{"compound": "orthorhombic strontium orthogermanate (Sr₂GeO₄)", "space_group": "Fddd", "method": "rigid-ion Morse (force field)", "volume of the conventional unit cell [Å³]": 932.0, "number of atoms in the cell": 56}
{"compound": "HgZnSSe", "space_group": "R3m", "method": "Stillinger-Weber (force field)", "volume of the conventional unit cell (hexagonal axes, 12 atoms) [Å³]": 288.1}
{"compound": "tetragonal SrPb₂SnTe₄", "space_group": "P4/mmm", "method": "PBEsol", "volume of the conventional unit cell [Å³]": 269.8, "number of formula units Z": 1}
{"compound": "tetragonal WPd₆Au", "space_group": "P4/mmm", "method": "r²SCAN", "volume of the conventional unit cell (8 atoms) [Å³]": 121.6}
{"compound": "rhombohedral TiVC", "space_group": "R3m", "method": "r²SCAN", "volume of the conventional unit cell (hexagonal axes, 9 atoms) [Å³]": 108.3, "volume per atom [Å³]": 12.03}
{"compound": "CaLaPt8B2", "space_group": "P6/mmm", "method": "r²SCAN", "volume of the conventional unit cell [Å³]": 196.7, "number of atoms in the cell": 12, "volume per atom [Å³]": 16.39}
{"compound": "orthorhombic TiRu₄Ge₃", "space_group": "Pmmm", "method": "PET-MAD-S 1.6 (machine-learned potential)", "volume of the conventional unit cell (Z = 1) [Å³]": 110.4}
{"compound": "rhombohedral Pu₂PCl₂", "space_group": "R-3m", "method": "r²SCAN+rVV10", "volume of the conventional unit cell (hexagonal axes) [Å³]": 396.6, "number of formula units Z": 3}
{"compound": "IrZr", "space_group": "Pm-3m", "method": "PBE", "volume of the conventional unit cell [Å³]": 36.05, "number of atoms in the cell": 2}
{"compound": "beta-NbRu", "method": "revPBE", "volume of the conventional unit cell (Z = 1) [Å³]": 32.36}
{"compound": "rhombohedral KIO3", "space_group": "R3m", "method": "revPBE", "remark": "it relaxed far from the starting structure", "volume of the conventional unit cell (hexagonal axes, 15 atoms) [Å³]": 324.0}
{"compound": "trigonal GaAlAs₂", "space_group": "P3m1", "method": "PET-OMAD-S (machine-learned potential)", "volume of the conventional unit cell (4 atoms) [Å³]": 91.32}
{"compound": "hexagonal MnMoN₂", "space_group": "P6₃/mmc", "method": "LDA", "volume of the conventional unit cell [Å³]": 70.40, "number of formula units Z": 2}
{"compound": "KLaSe4", "space_group": "P4/nbm", "method": "PBE", "volume of the conventional unit cell [Å³]": 356.3, "number of atoms in the cell": 12}
{"compound": "trigonal Mg₃Mn₃V₂S₈", "space_group": "P-3m1", "method": "r²SCAN", "volume of the conventional unit cell [Å³]": 274.6, "number of formula units Z": 1}
{"compound": "tetragonal HgTh₂N₂", "space_group": "I4/mmm", "method": "r²SCAN", "volume of the conventional unit cell (10 atoms) [Å³]": 217.1}